Sn$_{4}$Sb (tin antimonide) (space group C2/m) by r²SCAN => total spin moment 0.00 μB per formula unit
Re47In (space group P-62m) by r²SCAN => total spin moment 0.00 μB per formula unit
CuSr$_{2}$Li$_{3}$Si$_{2}$O$_{8}$ (space group P2) by r²SCAN => total spin moment 0.00 μB per formula unit
CaPd4Au8 (space group I4/mmm) by r²SCAN => total spin moment 0.00 μB per formula unit
Tl$_{2}$ZnNiF$_{6}$ (thallium zinc nickel fluoride) (space group P4/mmm) by r2SCAN+U => total spin moment 0.00 μB per formula unit
BaSrRu$_{2}$O$_{6}$ (barium strontium ruthenium oxide) (space group Imm2) by revPBE (remark: another spin order may be lower) => total spin moment 3.79 μB per formula unit
ZrNbAl (space group P63/mmc) by r²SCAN => total spin moment 0.00 μB per formula unit
La$_{3}$Y$_{2}$Si$_{5}$ (lanthanum yttrium silicide) (space group Cmcm) by r²SCAN (remark: the magnetic order is undecided) => total spin moment 0.00 μB per formula unit
BaGe$_{2}$ (barium germanide) (space group P4$_{3}$32) by PBE => total spin moment 0.00 μB per formula unit
Ir4Ge5Te3 (space group P1) by r2SCAN+rVV10 => total spin moment 0.00 μB per formula unit
Fe$_{6}$CoNi$_{5}$ intermetallic (space group P4/mmm) by LDA (remark: another spin order may be lower) => total spin moment 18.72 μB per formula unit
Ti5WCu4 (space group P4/mmm) by r²SCAN (remark: another spin order may be lower) => total spin moment 3.46 μB per formula unit